First-principles data

Within PET-OMAD-S (machine-learned potential), LiSbZn in P63mc, No. 186 is found to have a volume of the conventional unit cell of 118.5 Å³ and a number of atoms in the cell of 6.
Within r²SCAN, Ag5SbSe4 in Cmc21 is found to have a volume of the conventional unit cell (Z = 4) of 944.0 Å³.
Within HSE03, Pd2AgZn in P4/mmm is found to have a volume of the conventional unit cell (4 atoms) of 61.03 Å³.
Within PBE, Ca2O3Zn in Immm, No. 71 is found to have a volume of the conventional unit cell of 153.7 Å³ and a number of formula units Z of 2.
Within r²SCAN, Ce2MgSi2 in P4/mbm, No. 127 is found to have a volume of the conventional unit cell of 240.6 Å³ and a number of atoms in the cell of 10.
Cl6MnTi2 in P-31m, No. 162 was studied in r2SCANh, where its volume of the conventional unit cell (Z = 1) equals 215.6 Å³.
Within PBE, Ga3Rh in Cmcm, No. 63 is found to have a volume of the conventional unit cell (Z = 4) of 258.1 Å³.
Within PET-OMAD-S (machine-learned potential), S2Ti in Pa-3, No. 205 is found to have a volume of the conventional unit cell of 208.2 Å³ and a number of formula units Z of 4.
Gd2Ge6Sn in C2/m, No. 12 was studied in PBE+U, where its volume of the conventional unit cell (Z = 4) equals 820.4 Å³.
Within vdW-DF-cx, BrRhTe in P-3m1, No. 164 is found to have a volume of the conventional unit cell of 143.9 Å³ and a number of atoms in the cell of 6.
CuMoTi6 in I4/mmm, No. 139 was studied in r²SCAN, where its volume of the conventional unit cell equals 257.0 Å³ and its number of atoms in the cell equals 16.
Within r²SCAN, huttonite (O4SiTh) is found to have a volume of the conventional unit cell of 298.6 Å³, a number of atoms in the cell of 24 and a volume per atom of 12.44 Å³.